| compound | symmetry | functional | remark | net magnetic moment [μB per formula unit] |
|---|---|---|---|---|
| KBiO$_{2}$ | C2/c, #15 | r²SCAN | - | 0.00 |
| PKU-5 (Al4B6O15) | - | r2SCAN+rVV10 | - | 0.00 |
| La$_{5}$Sb$_{2}$As$_{2}$Te | P6$_{3}$/mmc, #194 | r²SCAN | - | 0.00 |
| HfWMn | Imma | r²SCAN | - | 0.00 |
| FeIr$_{3}$ | P6$_{3}$/mmc, #194 | SCAN | not the ground state | 3.18 |
| Co$_{8}$NiPt$_{2}$ | Cm, #8 | r²SCAN | another spin order may be lower | 16.53 |
| Al$_{6}$C$_{3}$N$_{2}$ | R$\bar{3}$m, #166 | r2SCAN+rVV10 | - | 0.00 |
| CrPSe$_{3}$ | C2/m, #12 | r²SCAN | - | 0.00 |
| Ca$_{3}$ZnTe$_{4}$ | P$\bar{4}$3m, #215 | r2SCAN+rVV10 | - | 0.00 |
| RuIrCo | Pmm2 | TPSS | another spin order may be lower | 1.16 |
| Mn$_{2}$Co$_{4}$GeSb | P4/mmm, #123 | HSE | another spin order may be lower | 11.24 |
| V$_{4}$S$_{5}$Se$_{2}$Te | P3m1, #156 | TASK | another spin order may be lower | 4.10 |
| rock-salt manganese telluride | Fm$\bar{3}$m, #225 | GGA-PBE | not the ground state | 4.54 |
| KPd$_{3}$GeSi | P$\bar{6}$m2, #187 | r²SCAN | - | 0.00 |
| UHf$_{3}$N$_{4}$ | R$\bar{3}$m, #166 | r²SCAN | - | 2.04 |
| Pb$_{3}$AlF$_{9}$ | R$\bar{3}$, #148 | r2SCAN+rVV10 | - | 0.00 |